Calculated properties

Calculations on hexagonal C₇Sn (P6̄m2) with PBE+D3(BJ) yield a unit cell volume of 98.76 Å³ and a number of formula units Z of 1.
With DFT-PBE, we obtain for RbICl (P42/m) a unit cell volume (Z = 4) of 908.2 Å³ and a volume per atom of 75.68 Å³.
With HISS, we obtain for hexagonal I₃Y (P6₃/m) a unit cell volume of 376.7 Å³ and a number of atoms in the cell of 8.
Calculations on orthorhombic CdCs₂Si (Cmcm) with DFT-PBEsol yield a unit cell volume (Z = 4) of 619.4 Å³.
Calculations on orthorhombic Cd₃HgO₄ (Pmmm) with DFT-PBEsol yield a unit cell volume of 105.8 Å³ and a number of formula units Z of 1.
Calculations on rhombohedral Fe₇Nb₆ (R3̄m) with MEAM (force field) yield a unit cell volume (hexagonal axes, 39 atoms) of 562.8 Å³ and a volume per atom of 14.43 Å³.
Calculations on tetragonal ordered Mg₀.₅Zn₀.₅S (I4̄2d) with r²SCAN+rVV10 yield a unit cell volume of 334.4 Å³ and a number of atoms in the cell of 16.
With DFT-r2SCAN, we obtain for Cu12As4S13 (I-43m) a unit cell volume (Z = 2) of 1045 Å³.